First-principles data

[r2SCAN+rVV10] Cs2ZnSiTe4 (Fddd): 5p orbital population per Cs atom (occupied states) = 6.0, Cs 5p-band center vs. VBM (occupied states) = -8.67 eV, 3d orbital population per Zn atom (occupied states) = 10, Zn 3d-band center vs. VBM (occupied states) = -6.61 eV, 3p orbital population per Si atom (occupied states) = 2.5, 5s orbital population per Te atom (occupied states) = 1.8
[r²SCAN] tetragonal LaAg2SnGe (I4mm, tetragonal): 5d orbital population per La atom (occupied states) = 2.1, DOS-weighted average of E − EF over occupied La 5d states = -2.33 eV, 4f orbital population per La atom (occupied states) = 0.2, DOS-weighted average of E − EF over occupied La 4f states = -1.57 eV, 4d orbital population per Ag atom (occupied states) = 9.8, DOS-weighted average of E − EF over occupied Ag 4d states = -5.26 eV
[r2SCAN+rVV10] C12H12N2O8U (P-1): 2p orbital population per N atom (occupied states) = 3.6, N 2p-band center vs. VBM (occupied states) = -3.26 eV, 1s orbital population per H atom (occupied states) = 0.6, H 1s-band center vs. VBM (occupied states) = -5.41 eV, 6d orbital population per U atom (occupied states) = 1.7, U 6d-band center vs. VBM (occupied states) = -3.24 eV
[r²SCAN] rhombohedral SrMg2Ag4Zn (R-3m, rhombohedral): 4d orbital population per Ag atom (occupied states) = 9.9, DOS-weighted average of E − EF over occupied Ag 4d states = -5.23 eV, 3d orbital population per Zn atom (occupied states) = 10, DOS-weighted average of E − EF over occupied Zn 3d states = -7.68 eV